Calculated properties

GGA-PBEsol gives the Ba2PtAs2(010) surface (space group C2/m) (t_film = 6.4 Å) an electron work function of 3.07 eV. r²SCAN+rVV10 predicts that P-6m2 NbN(10-10) on R-3m CdCN2(11-20), fit 2 (remark: this method failed a lab check: work of separation) has an ideal work of separation of 0.757 J/m^2. r²SCAN+rVV10 predicts that Sr3ScRhO6 (space group R-3c) has a V/N of 13.4 A^3/atom. r²SCAN gives MgNi2Ge (space group P6_3/mmc) an absolute value of eQV_zz/h at the nickel nucleus of 8.29 MHz, a highest nuclear quadrupole resonance frequency of nickel of 4.14 MHz, a zz component of the Ge electric-field-gradient tensor in its principal axis system of 15.2 ×10²¹ V/m², an asymmetry parameter of the electric field gradient at Ge of 0.00, an absolute value of eQV_zz/h at the germanium nucleus of 71.9 MHz and a highest nuclear quadrupole resonance frequency of germanium of 12.0 MHz. r²SCAN gives the AgIr3O8(101) surface (space group Immm) a surface energy per unit area of 1.11 J/m^2. HSE06 + SOC predicts that electrons as charge carriers in Na2PtC2 (space group P-3m1) has a 600 K Seebeck coefficient when doped to 1e+18 carriers per cubic centimeter of -469 μV/K, a 600 K Seebeck coefficient when doped to 1e+19 carriers per cubic centimeter of -294 μV/K and a 600 K Seebeck coefficient when doped to 1e+20 carriers per cubic centimeter of -123 μV/K. r²SCAN gives Rh2AsO6 (space group Pnnm) an enthalpy of formation of -1.05 eV atom⁻¹. GGA-PBEsol predicts that Ba6Ni5O15 (space group R32) has an enthalpy of formation of -1.87 eV atom⁻¹. r²SCAN predicts that Ti2Ir6B (space group P4/mmm) has a calculated Eg (with SOC) of 0.00 eV. r²SCAN+U+rVV10 predicts that manganese dioxide (space group R-3m) has a ΔE_hull of 71 meV atom⁻¹ and a ρ_calc of 4.60 g/cc. In experiments on MnO2 (phase not stated), the density is 4.83 g/cm³ (293 K). r²SCAN with HSE06 band edges gives Na vacancy in antifluorite Na2S (space group Fm-3m) (remark: further charges may be stable) an unpaired-spin count for q = 0 of 1 and an unpaired-spin count for q = -1 of 0.00. r²SCAN+rVV10 predicts that C4H8CuO6 (space group P-1) has a C24 of -1.0 GPa, a C25 of 1.0 GPa, a C26 of 5.6 GPa, a C34 of 1.2 GPa, a C35 of 1.4 GPa and a C36 of -1.5 GPa. r²SCAN gives the 99Ru Mössbauer effect in Ti4VRu5 (space group P4/mmm) a mean isomer shift δ with respect to metallic ruthenium of 0.04 mm/s. r²SCAN gives Y2HfZrP4 (space group P2/m) an interband part of Im ε(ω) at a photon energy of 0.5 eV of 12, an interband part of Im ε(ω) at a photon energy of 0.75 eV of 8.1, an interband part of Im ε(ω) at a photon energy of 1 eV of 6.8, an interband part of Im ε(ω) at a photon energy of 1.25 eV of 5.3, an interband part of Im ε(ω) at a photon energy of 1.5 eV of 5.2 and an interband part of Im ε(ω) at a photon energy of 2 eV of 6.7. r²SCAN predicts that Cs3MnO3 (space group P-1) has a ΔE_hull of 0.0 meV atom⁻¹, an E_coh per atom of 3.62 eV atom⁻¹ and a ρ_calc of 5.05 g/cc. r²SCAN+U, with HSE06's ε∞ gives Li4CuNi3(PO4)4 (space group Pm) an ω_max(Γ) with LO–TO splitting of 1168 cm-1 and a static birefringence of 0.173. r²SCAN shifted to the HSE06 gap gives Gd3Al4CmO12 (space group Pm) a direct absorption edge (α = 1 μm⁻¹) of 6.34 eV, a calculated absorption threshold measured from the band-gap energy of 0.08 eV, a direct absorption edge (α = 10 μm⁻¹) of 7.40 eV, an α at 589 nm (direct transitions only) of 0.00 per μm and a photovoltaic efficiency limit of a 0.5 μm film from direct optical transitions of 0.0 %. r²SCAN+rVV10 gives CaYBiSe4 (space group P2/m) a V/N of 28.4 A^3/atom. r²SCAN with HSE06 band edges predicts that an Al vacancy (V_Al) in Al5As3S3 (space group Pmm2) (Wyckoff 1a (0, 0, 0), at the chemical potential limit that most favors the defect) (remark: further charges may be stable) has a defect formation energy with EF halfway between the VBM and CBM of 2.63 eV. r²SCAN+rVV10 gives CsNd2Ag3Te5 (space group Cmcm) (remark: 4f levels left out) a ΔE_hull of 0.0 meV atom⁻¹, a ρ_calc of 6.55 g/cc and a formation energy per atom including spin-orbit coupling of -1.061 eV atom⁻¹. r²SCAN gives Sr2Bi2O7 (space group Imma) an energy separation ΔE to the next valence band of 0.03 eV. r²SCAN predicts that Pd8SbTe2 (space group C2/m) has a PDOS(EF) of palladium 4d orbitals per eV per atom of Pd of 0.31, a PDOS(EF) of antimony 5s orbitals per eV per atom of Sb of 0.063, a PDOS(EF) of antimony 5p orbitals per eV per atom of Sb of 0.44, a PDOS(EF) of tellurium 5s orbitals per eV per atom of Te of 0.053 and a PDOS(EF) of tellurium 5p orbitals per eV per atom of Te of 0.55. r²SCAN gives ZrCu7Al5 (space group Imm2) a modulus of rigidity of 86.0 GPa, a tensile modulus of 214 GPa, a Poisson coefficient of 0.25, a ρ_calc of 6.33 g/cc, a bulk modulus B of 141 GPa and an elastic anisotropy index Aᵁ of 0.18. r²SCAN predicts that CdZnS2 (space group P-4m2) has a bulk modulus K of 69 GPa. HSE gives Cu3Au-type Pt3Ni (applied [110]–[001] shear of +6.75%) (remark: doubtful: the cells may be in different spin or electronic states, so their differences needn't come from the stated change) a total energy per atom referenced to zero strain of -103.9 meV atom⁻¹. r²SCAN+rVV10 shifted to the HSE06 gap gives Na3Ba3AsP2 (space group P-62m) a calculated absorption threshold measured from the band-gap energy of 0.14 eV, a direct absorption edge (α = 10 μm⁻¹) of 2.38 eV, an α at 589 nm (direct transitions only) of 5.3 per μm and a photovoltaic efficiency limit of a 0.5 μm film from direct optical transitions of 26.6 %. GGA-PBEsol predicts that TiNi2 (space group Fd-3m) has a modulus of rigidity of 99 GPa and a tensile modulus of 255 GPa. r²SCAN gives double perovskite Sr2InReO6 a ΔE_hull of 37 meV atom⁻¹, an E_coh per atom of 5.45 eV atom⁻¹, a ρ_calc of 7.20 g/cc and a formation energy per atom including spin-orbit coupling of -2.385 eV atom⁻¹. HSE gives Al4SnO7 (space group Pmn21) a high-frequency dielectric constant ε∞ of 2.96, an index of refraction (n) of 1.72, an optical birefringence of 0.044, a reflectance in the transparent region below the gap of 0.070 and an electronic polarisability of 15.3 Å³ per formula unit. r²SCAN+rVV10 with HSE06 band edges gives O on the P site (O_P) in orthorhombic silicon phosphide (4a site at (0, 0.11, 0.35)) an unpaired-spin count for q = +1 of 0.00, an unpaired-spin count for q = 0 of 1 and an unpaired-spin count for q = -1 of 0.00. TM gives Zr2Ti3CrN6 (space group C2/m) a density of states N(E) averaged over approximately EF ± 0.4 eV of 0.387 states/eV per atom, an electron spin polarization in an energy window around EF of -6.45 % and a maximum spin magnetic moment on a single atom of 2.153 μB. GGA-PBEsol gives CoMoN2 (space group P6_3/mmc) (same cell size and shape as CdMoN2) a wavenumber of the lowest-lying optical phonon at the Brillouin zone centre (negative if imaginary) of -139.8 cm-1.